K2Ti2O5 (C2/m) by DFT (r2SCAN) → mean atomic volume 15.6 Å³ per atom
RhGeTe3 (R-3, No. 148), substitutional oxygen on the tellurium site, in the growth environment that most promotes this defect by r²SCAN+rVV10 with HSE06 band edges → E_form (EF at midgap) 2.98 eV
CuTe(001)/Ca2SnO4(010) by r²SCAN+rVV10 with HSE06 band edges (remark: this method failed a lab check: a barrier's change between two metals on one substrate) → Schottky barrier to the conduction band 2.04 eV, Schottky barrier to the valence band 2.44 eV
diamond-cubic Ge (Fd-3m), Se on Ge's site by r²SCAN with HSE06 band edges (remark: further charges may be stable) → charge-state transition level (2+/+) referenced to the VBM 0.12 eV, charge-state transition level (2+/+) under the CBM 0.64 eV, charge-state transition level (+/0) referenced to the VBM 0.50 eV, charge-state transition level (+/0) under the CBM 0.27 eV; vs expt.: Ge (Fd-3m): defect level above the valence band = 0.22 eV (single crystal, for Se, Se+ level, double donor, Hall effect), defect level below the conduction band = 512.4 meV (for Se, double donor, singly ionised Se+ ground state A1), defect level below the conduction band = 0.28 eV (for Se, 300 K, donor), defect level below the conduction band = 0.3 eV (for Se, donor)
PbRu(PO4)2 (C2/m) by DFT (r2SCAN) → Curie–Weiss θ -68 K
monoclinic PrAl3(BO3)4 by r²SCAN shifted to the HSE06 gap → long-wavelength refractive index 1.73, high-frequency relative permittivity 3.00, refractive index n (λ = 589 nm) 1.75, long-wavelength birefringence 0.073, Δn at 589 nm 0.075, Abbe number 75
Cu2CdSiTeSe3 (Cm), P on Si's site, in the growth that favours it most by r²SCAN with HSE06 band edges → formation energy (charge +1, Fermi level at VBM) 0.98 eV, formation energy (charge 0, Fermi level at VBM) 1.91 eV, formation energy (charge -1, Fermi level at VBM) 3.20 eV
MnZrSnO6 (P42nm, No. 102), temp. 600 K by r²SCAN+U → median heat-carrier MFP 19 nm, median heat-carrier speed 3.7 km s⁻¹, median phonon scattering time for heat-carrying modes 4.4 ps
Pd7Sn3 (C2/m, No. 12) by DFT (r2SCAN) → ε2^inter(3 eV) 9.7, ε2^inter(5 eV) 7.0
PuP (Fm-3m) by optB88-vdW → electronic DOS in a window of about ±0.4 eV centered on the Fermi energy 2.631 states/eV per atom, spin polarization near EF 93.07 %, maximum spin magnetic moment on a single atom 4.825 μB; vs expt.: ordered moment = 0.77 μB (NaCl type, for Pu, neutron diffraction)
BaSr2ZnSi2O8 (P-3m1, No. 164) by DFT (r2SCAN) → lowest q = 0 optical phonon frequency ν_opt (minus sign if imaginary) 48.53 cm-1
Na3SbO4 (P2/c, No. 13) by DD-r²SCANH with spin-orbit coupling → bandgap difference (lowest direct − fundamental, DD-r2SCANH) 0.03 eV
Cs4PbO3 (001) surface (P21, No. 4), terminated by O over Cs by r²SCAN+rVV10 → O surface-atom displacement along the outward normal, referenced to the slab center -0.30 Å
Cu2AuSn (201) surface (Pmmn, No. 59) by DFT (r2SCAN) → workfunction 4.51 eV
KNbO(SeO3)2 (Cmc21, No. 36) by r²SCAN+rVV10 → shortest Se–O distance 1.64 Å, shortest Nb–O distance 1.82 Å, shortest K–O distance 2.63 Å
BaCl2(100) covered by LaBi(100) by r²SCAN+rVV10 → minimum distance across the interface d_min 2.82 Å, interfacial dipole -0.0252 eV
TbZnPO (R-3m) by r²SCAN shifted to the HSE06 gap (remark: 4f levels left out) → calculated onset energy in excess of the band gap Eg 0.70 eV, direct absorption onset at α = 10 μm⁻¹ 3.39 eV, direct contribution to the absorption coefficient at 589 nm 0.012 per μm, ideal solar cell efficiency for a 0.5 μm thick absorber with direct absorption only 8.5 %
Cs2HgBrCl3 (Immm) by hybrid DFT (HSE06) → calculated direct gap Eg^dir 3.55 eV, calculated band gap with SOC 2.04 eV, calculated min. direct gap (incl. SOC) 3.44 eV
Ba3Ta2N5F2 (I4/mmm, No. 139) by DFT (r2SCAN) → mean atomic volume 16.2 Å³ per atom
CdBeS2 (I-42d, No. 122) by hybrid DFT (HSE06) → valence band complexity factor Nv*K* from HSE06 1.1, smallest eigenvalue of the HSE06 hole effective mass tensor 0.72 m0, HSE06-calculated hole mass mh along the highest-mass direction 0.87 m0, minimum vertical separation between the two highest valence bands near the VBM (HSE06) 0.07 eV, assured Nv*K* for holes (HSE06) 1.1, assured DOS mass md* for holes from HSE06 0.85 m0
Mn2Ti7N9 (Fm-3m) by DFT (r2SCAN) → mass per unit volume 5.50 g/cm^3, E_compound − E_competing phases 32 meV/atom, crystal binding energy relative to isolated atoms 6.19 eV atom⁻¹, density of states at the Fermi level 0.40 per eV per atom
rock-salt LiBr, geometry optimized with r2SCAN by DD-r²SCANH with spin-orbit coupling → calculated energy gap 7.63 eV; vs expt.: band gap = 7.6 eV (NaCl structure)
GeSn4SeTe4 (I4mm, No. 107) by hybrid DFT (HSE06) → mean atomic volume 30.5 Å³ per atom
CdTe5 (P2/m, No. 10) by DFT (r2SCAN) → electronic DOS in a window of about ±0.4 eV centered on the Fermi energy 0.413 states/eV per atom, maximum zone-centre phonon frequency ω_max of the modelled cell 131.6 cm-1